We ran PBEsol on orthorhombic strontium calcium telluride SrCa₃Te₄ (Cmmm, no. 65) and found that its static ε_r is 12.4. When hexagonal yttrium rhodium gallium silicide Y₃Rh₉Ga₃Si₂ (P-62m, no. 189) is calculated with r2SCAN, the yttrium 4d occupation number per atom is 2.0, the barycentre of the filled part of the Y 4d band referenced to the Fermi energy is -2.85 eV, the rhodium 4d occupation number per atom is 8.4, the barycentre of the filled part of the Rh 4d band referenced to the Fermi energy is -2.65 eV, the gallium 4s occupation number per atom is 1.1 and the barycentre of the filled part of the Ga 4s band referenced to the Fermi energy is -7.17 eV. When orthorhombic molybdenum iridium phosphide MoIrP (Pnma, no. 62) is calculated with r2SCAN, the elastic stiffness constant C44 is 130 GPa, the elastic stiffness constant C55 is 119 GPa and the elastic stiffness constant C66 is 182 GPa. We ran LDA on ZrNbCGa (P-3m1) and found that its E_form is -0.68 eV per atom. When orthorhombic thallium silver mercury fluoride TlAg₂HgF₈ (F222, no. 22) is calculated with r2SCAN, the first-neighbor distance r(Ag–F) is 2.14 angstrom, the first-neighbor distance r(Tl–F) is 2.21 angstrom and the first-neighbor distance r(Hg–F) is 2.25 angstrom. We ran TM on triclinic Ru₂O₂IBr₃ (P1, no. 1) (using the Nb₂O₂IBr₃ cell parameters) and found that its average DOS within approximately ±0.2 eV of the Fermi level is 0.500 states/eV per atom. We ran r²SCAN+rVV10 on C18H30F2O2P2 (P-1) and found that its energy separation between the two highest valence bands is 0.26 eV. We ran r²SCAN with HSE06 band edges on an O vacancy (VO) in stibiocolumbite (NbSbO₄) (4a (0.08, 0.7, 0.44)) (remark: further charges may be stable) and found that its (+2/0) thermodynamic transition level above the valence band edge is 2.95 eV and its (+2/0) thermodynamic transition level below the conduction band edge is 0.78 eV. We ran r2SCAN on triclinic cesium rhodium fluoride CsRhF₄ (P-1, no. 2) and found that its energy separation between the two highest valence bands is 0.01 eV. We ran r²SCAN with HSE06 band edges on O-site N (NO) in high-pressure clinoenstatite (magnesium metasilicate) (8f site at (0.15, 0.44, 0.58), most favorable growth conditions for the defect) (remark: further charges may be stable) and found that its ΔH_f (E_F = E_VBM + E_g/2) is 1.32 eV. We ran PET-OMat-S (machine-learned potential) on cubic strontium hexaboride (Pm-3m, no. 221) (uniaxial strain ε = -1.5% along [110]) and found that its cell volume per atom is 10.5 A^3/atom. When trigonal lanthanum magnesium antimonide LaMg₂Sb₂ (P-3m1, no. 164) is calculated with r²SCAN+rVV10, the reflectivity at 450 nm is 38 %, the reflectivity at 550 nm is 37 %, the reflectivity at 633 nm is 31 % and the reflectivity at 650 nm is 30 %.